DFT results

Formula, Symmetry, Case, Functional, Remark, Result
Ba₂MgAs₂, No. 36, hole trapped by its own lattice distortion, r2SCAN+rVV10, no self-trapped carrier was found, self-trapping energy E_ST 0.00 eV
KInBr3, P-3, self-trapped hole, r2SCAN+rVV10, -, self-trapping energy E_ST 0.47 eV; level position above the VBM 1.26 eV; structural distortion energy ΔE_dist 0.79 eV; activation energy for hopping 0.21 eV
2H-WS2, P63/mmc, self-trapped hole, r2SCAN+rVV10, no self-trapped carrier was found, self-trapping energy E_ST 0.00 eV
Ca2BiVO6, Cmc21, self-trapped electron, DFT (r2SCAN), -, self-trapping energy E_ST 0.94 eV; level position below the CBM 1.92 eV; structural distortion energy ΔE_dist 0.98 eV; activation energy for hopping 0.34 eV
Th₂S₅, No. 60, hole trapped by its own lattice distortion, DFT (r2SCAN), no self-trapped carrier was found, self-trapping energy E_ST 0.00 eV
InGa₂Te₃, No. 12, hole trapped by its own lattice distortion, r2SCAN+rVV10, no self-trapped carrier was found, self-trapping energy E_ST 0.00 eV
Li₈N₂Te, No. 109, hole trapped by its own lattice distortion, DFT (r2SCAN), -, self-trapping energy E_ST 0.24 eV; level position above the VBM 0.68 eV; structural distortion energy ΔE_dist 0.44 eV
In2O3, Pbcn, self-trapped hole, DFT (r2SCAN), -, self-trapping energy E_ST 0.41 eV; level position above the VBM 1.40 eV; structural distortion energy ΔE_dist 0.99 eV